DFT-r2SCAN gives EuF3 in Pnma a density-of-states mass of conduction electrons of 26 m_e, an effective density of states in the conduction band at 300 K of 3.3e+21 cm^-3, a spacing of the two lowest conduction bands in the spin channel of the CBM of 0.00 eV, an E_CBM(opposite spin) − E_CBM of 3.74 eV, a hole effective mass mp* of 26 m_e and a mh* (DOS) of 12 m_e.
DFT-r2SCAN predicts that Sr2TmBiO6 in R-3 has a density-of-states mass of conduction electrons of 0.61 m_e, an effective density of states in the conduction band at 300 K of 1.2e+19 cm^-3 and an energy separation to the next conduction band of 3.43 eV.
DFT-r2SCAN predicts that SrPb₂HgF₈ in Pmmm has a density-of-states mass of conduction electrons of 0.91 m_e, an effective density of states in the conduction band at 300 K of 2.2e+19 cm^-3, an energy separation to the next conduction band of 2.46 eV, a hole effective mass mp* of 3.6 m_e, a mh* (DOS) of 6.2 m_e and an effective density of states for holes at T = 300 K of 3.9e+20 cm^-3.
DFT-r2SCAN gives Ag₂CuP₂O₇ in C2/c a density-of-states mass of conduction electrons of 14 m_e, an effective density of states in the conduction band at 300 K of 1.3e+21 cm^-3, a spacing of the two lowest conduction bands in the spin channel of the CBM of 1.01 eV, a hole effective mass mp* of 2.5 m_e, a mh* (DOS) of 3.9 m_e and an effective density of states for holes at T = 300 K of 1.9e+20 cm^-3.
DFT-r2SCAN predicts that AgCd₂(PO₄)₂ in P1̄ has a density-of-states mass of conduction electrons of 16 m_e, an effective density of states in the conduction band at 300 K of 1.6e+21 cm^-3, a spacing of the two lowest conduction bands in the spin channel of the CBM of 1.95 eV, a hole effective mass mp* of 4.8 m_e, a mh* (DOS) of 9.2 m_e and an effective density of states for holes at T = 300 K of 7e+20 cm^-3.
r2SCAN+rVV10 predicts that Li₂CaZrCl₈ in P1̄ has a density-of-states mass of conduction electrons of 4.3 m_e, an effective density of states in the conduction band at 300 K of 2.3e+20 cm^-3, an energy separation to the next conduction band of 0.20 eV, a hole effective mass mp* of 5.4 m_e, a mh* (DOS) of 5.5 m_e and an effective density of states for holes at T = 300 K of 3.2e+20 cm^-3.
r2SCAN+rVV10 predicts that V₄MoSe₁₀ in R3m has a density-of-states mass of conduction electrons of 5.4 m_e, an effective density of states in the conduction band at 300 K of 3.1e+20 cm^-3, a spacing of the two lowest conduction bands in the spin channel of the CBM of 0.01 eV, an E_CBM(opposite spin) − E_CBM of 0.01 eV, a hole effective mass mp* of 1.8 m_e and a mh* (DOS) of 1.3 m_e.
DFT-r2SCAN predicts that SrAsO₃ in Cm has a density-of-states mass of conduction electrons of 2.5 m_e, an effective density of states in the conduction band at 300 K of 9.9e+19 cm^-3, an energy separation to the next conduction band of 0.72 eV, a hole effective mass mp* of 3.3 m_e, a mh* (DOS) of 12 m_e and an effective density of states for holes at T = 300 K of 9.9e+20 cm^-3.
r2SCAN+rVV10 gives Mg2AuInSe4 in I-42m a density-of-states mass of conduction electrons of 0.13 m_e, an effective density of states in the conduction band at 300 K of 1.2e+18 cm^-3, an energy separation to the next conduction band of 1.94 eV, a hole effective mass mp* of 1.0 m_e, a mh* (DOS) of 2.7 m_e and an effective density of states for holes at T = 300 K of 1.1e+20 cm^-3.
r2SCAN+rVV10 gives CuIn₅Se₈ in P4̄2m a density-of-states mass of conduction electrons of 0.12 m_e, an effective density of states in the conduction band at 300 K of 1e+18 cm^-3, an energy separation to the next conduction band of 1.13 eV, a hole effective mass mp* of 1.6 m_e, a mh* (DOS) of 6.8 m_e and an effective density of states for holes at T = 300 K of 4.5e+20 cm^-3.
r2SCAN+U predicts that cobalt(II) sulfate (CoSO₄) in Pmn2₁ has a density-of-states mass of conduction electrons of 17 m_e, an effective density of states in the conduction band at 300 K of 1.7e+21 cm^-3, a spacing of the two lowest conduction bands in the spin channel of the CBM of 0.00 eV, a hole effective mass mp* of 4.4 m_e, a mh* (DOS) of 4.5 m_e and an effective density of states for holes at T = 300 K of 2.4e+20 cm^-3.
DFT-r2SCAN predicts that BaLaMgNbO₆ in F4̄3m has a density-of-states mass of conduction electrons of 5.9 m_e, an effective density of states in the conduction band at 300 K of 3.6e+20 cm^-3, an energy separation to the next conduction band of 0.21 eV, a hole effective mass mp* of 2.1 m_e, a mh* (DOS) of 7.4 m_e and an effective density of states for holes at T = 300 K of 5e+20 cm^-3.
DFT-r2SCAN predicts that lithium hydride (LiH) in Fm3̄m has a density-of-states mass of conduction electrons of 1.0 m_e, an effective density of states in the conduction band at 300 K of 2.7e+19 cm^-3, a hole effective mass mp* of 0.50 m_e, a mh* (DOS) of 3.0 m_e and an effective density of states for holes at T = 300 K of 1.3e+20 cm^-3.
r2SCAN+rVV10 gives (NH4)2C4O4 in P21/c a density-of-states mass of conduction electrons of 9.9 m_e, an effective density of states in the conduction band at 300 K of 7.8e+20 cm^-3, an energy separation to the next conduction band of 0.00 eV, a hole effective mass mp* of 6.8 m_e, a mh* (DOS) of 8.4 m_e and an effective density of states for holes at T = 300 K of 6.1e+20 cm^-3.
DFT-r2SCAN gives calcium cyanate (CaC₂O₂N₂) in R3c a density-of-states mass of conduction electrons of 9.2 m_e, an effective density of states in the conduction band at 300 K of 7e+20 cm^-3, an energy separation to the next conduction band of 0.00 eV, a hole effective mass mp* of 3.6 m_e, a mh* (DOS) of 9.6 m_e and an effective density of states for holes at T = 300 K of 7.5e+20 cm^-3.
DFT-r2SCAN predicts that Ba₂AlOsO₆ in Fm3̄m has a density-of-states mass of conduction electrons of 1.8 m_e, an effective density of states in the conduction band at 300 K of 6.1e+19 cm^-3, a spacing of the two lowest conduction bands in the spin channel of the CBM of 0.51 eV, a hole effective mass mp* of 2.0 m_e, a mh* (DOS) of 3.1 m_e and an effective density of states for holes at T = 300 K of 1.3e+20 cm^-3.
r2SCAN+rVV10 predicts that Rb2Na2BaBi2 in R-3m has a density-of-states mass of conduction electrons of 0.10 m_e, an effective density of states in the conduction band at 300 K of 8e+17 cm^-3, an energy separation to the next conduction band of 1.51 eV, a hole effective mass mp* of 0.94 m_e, a mh* (DOS) of 1.8 m_e and an effective density of states for holes at T = 300 K of 6.3e+19 cm^-3.
DFT-r2SCAN predicts that PbOs(PO₄)₂ in C2/m has a density-of-states mass of conduction electrons of 6.4 m_e, an effective density of states in the conduction band at 300 K of 4e+20 cm^-3, a spacing of the two lowest conduction bands in the spin channel of the CBM of 0.10 eV, a hole effective mass mp* of 2.2 m_e, a mh* (DOS) of 4.0 m_e and an effective density of states for holes at T = 300 K of 2e+20 cm^-3.
DFT-r2SCAN gives Cs2Ge4O7 in P-3m1 a density-of-states mass of conduction electrons of 1.4 m_e, an effective density of states in the conduction band at 300 K of 4e+19 cm^-3, an energy separation to the next conduction band of 0.37 eV, a hole effective mass mp* of 5.7 m_e, a mh* (DOS) of 17 m_e and an effective density of states for holes at T = 300 K of 1.8e+21 cm^-3.
r2SCAN+U+rVV10 gives NaTlFe₂Br₈ in C2/m a density-of-states mass of conduction electrons of 24 m_e, an effective density of states in the conduction band at 300 K of 3e+21 cm^-3, a spacing of the two lowest conduction bands in the spin channel of the CBM of 0.00 eV, a hole effective mass mp* of 6.8 m_e, a mh* (DOS) of 7.0 m_e and an effective density of states for holes at T = 300 K of 4.7e+20 cm^-3.
DFT-r2SCAN predicts that Na₆Sn₂S₇ in C2/c has a density-of-states mass of conduction electrons of 0.38 m_e, an effective density of states in the conduction band at 300 K of 6e+18 cm^-3, an energy separation to the next conduction band of 0.48 eV, a hole effective mass mp* of 3.3 m_e, a mh* (DOS) of 4.3 m_e and an effective density of states for holes at T = 300 K of 2.3e+20 cm^-3.
r2SCAN+rVV10 gives K₅AuO₂Te in P4/mmm a density-of-states mass of conduction electrons of 1.5 m_e, an effective density of states in the conduction band at 300 K of 4.8e+19 cm^-3, an energy separation to the next conduction band of 2.21 eV, a hole effective mass mp* of 3.4 m_e, a mh* (DOS) of 5.3 m_e and an effective density of states for holes at T = 300 K of 3.1e+20 cm^-3.
r2SCAN+rVV10 gives RbTbGeBr₆ in P312 a density-of-states mass of conduction electrons of 2.0 m_e, an effective density of states in the conduction band at 300 K of 7.3e+19 cm^-3, an energy separation to the next conduction band of 0.29 eV, a hole effective mass mp* of 7.6 m_e, a mh* (DOS) of 7.7 m_e and an effective density of states for holes at T = 300 K of 5.4e+20 cm^-3.
DFT-r2SCAN gives magnesium orthosilicate (Mg₂SiO₄) in Fddd a density-of-states mass of conduction electrons of 0.40 m_e, an effective density of states in the conduction band at 300 K of 6.4e+18 cm^-3, an energy separation to the next conduction band of 3.28 eV, a hole effective mass mp* of 3.4 m_e, a mh* (DOS) of 7.8 m_e and an effective density of states for holes at T = 300 K of 5.4e+20 cm^-3.
r2SCAN+rVV10 predicts that K₃Er₃ZrSe₈ in R3̄m has a density-of-states mass of conduction electrons of 0.83 m_e, an effective density of states in the conduction band at 300 K of 1.9e+19 cm^-3, an energy separation to the next conduction band of 0.08 eV, a hole effective mass mp* of 0.66 m_e, a mh* (DOS) of 1.5 m_e and an effective density of states for holes at T = 300 K of 4.8e+19 cm^-3.
r2SCAN+rVV10 gives BaCuTaSe4 in P21/m a density-of-states mass of conduction electrons of 2.8 m_e, an effective density of states in the conduction band at 300 K of 1.2e+20 cm^-3, an energy separation to the next conduction band of 0.01 eV, a hole effective mass mp* of 0.97 m_e, a mh* (DOS) of 1.3 m_e and an effective density of states for holes at T = 300 K of 3.8e+19 cm^-3.
r2SCAN+rVV10 predicts that Tl3Er2ScTe6 in C2/m has a density-of-states mass of conduction electrons of 3.7 m_e, an effective density of states in the conduction band at 300 K of 1.8e+20 cm^-3, an energy separation to the next conduction band of 0.07 eV, a hole effective mass mp* of 0.21 m_e, a mh* (DOS) of 0.21 m_e and an effective density of states for holes at T = 300 K of 2.5e+18 cm^-3.
r2SCAN+rVV10 predicts that Cs₃RbRh₂O₆ in C2/m has a density-of-states mass of conduction electrons of 17 m_e, an effective density of states in the conduction band at 300 K of 1.8e+21 cm^-3, a spacing of the two lowest conduction bands in the spin channel of the CBM of 0.00 eV, a mh* (DOS) of 21 m_e, an effective density of states for holes at T = 300 K of 2.3e+21 cm^-3 and a spacing between the uppermost valence band and the next one of like spin of 0.01 eV.
DFT-r2SCAN gives AgInCr₂O₈·2H₂O in P1̄ a density-of-states mass of conduction electrons of 3.9 m_e, an effective density of states in the conduction band at 300 K of 1.9e+20 cm^-3, an energy separation to the next conduction band of 0.20 eV, a hole effective mass mp* of 16 m_e, a mh* (DOS) of 14 m_e and an effective density of states for holes at T = 300 K of 1.3e+21 cm^-3.
DFT-r2SCAN gives BaPrTcN₄ in P2₁/m a density-of-states mass of conduction electrons of 2.3 m_e, an effective density of states in the conduction band at 300 K of 8.5e+19 cm^-3, an energy separation to the next conduction band of 0.44 eV, a hole effective mass mp* of 2.9 m_e, a mh* (DOS) of 4.3 m_e and an effective density of states for holes at T = 300 K of 2.3e+20 cm^-3.
DFT-r2SCAN gives Sr₂AgF₆ in P1̄ a density-of-states mass of conduction electrons of 6.7 m_e, an effective density of states in the conduction band at 300 K of 4.3e+20 cm^-3, a spacing of the two lowest conduction bands in the spin channel of the CBM of 3.99 eV, an E_CBM(opposite spin) − E_CBM of 3.97 eV, a hole effective mass mp* of 7.7 m_e and a mh* (DOS) of 5.2 m_e.
r2SCAN+U predicts that Rb₄CoO₄ in P1̄ has a density-of-states mass of conduction electrons of 17 m_e, an effective density of states in the conduction band at 300 K of 1.8e+21 cm^-3, a spacing of the two lowest conduction bands in the spin channel of the CBM of 0.00 eV, a hole effective mass mp* of 36 m_e, a mh* (DOS) of 13 m_e and an effective density of states for holes at T = 300 K of 1.1e+21 cm^-3.